DFT results

r2SCAN predicts that the Bi2PdO4 (110) surface (#130) (top layer a half layer of Bi, then 2 O) has a computed surface electronic gap of 0.26 eV.
r2SCAN predicts that the Ba(N3)Cl (001) surface (#11) (top layer N, then 2 N) has a computed surface electronic gap of 4.24 eV.
r2SCAN predicts that the (11-20) surface plane of calciotantite (CaTa4O11) (top layer 2 O, then a half layer of O, 2 Ta, 2 O, Ta and 2 O) has a computed surface electronic gap of 3.27 eV.
r2SCAN gives the PdGeF6 (0001) surface (#148) (top layer a half layer of Pd, then 3 F) a computed surface electronic gap of 1.44 eV.
r2SCAN predicts that the hexagonal potassium hexafluorosilicate (21-30) surface (#186) (top layer F, then F, a half layer of F, a half layer of K, a half layer of F, F, KSi and F) has a computed surface electronic gap of 7.13 eV.
r2SCAN predicts that the (101) surface of Zn2MoO4(TeO3) (P21) (ending in O over OTe, MoO, 2 O, ZnO2 and Zn) has a computed surface electronic gap of 3.55 eV.
r2SCAN gives the type-I clathrate silicon (110) surface (#223) (top layer a half layer of Si, then Si and 2 Si) a computed surface electronic gap of 0.00 eV.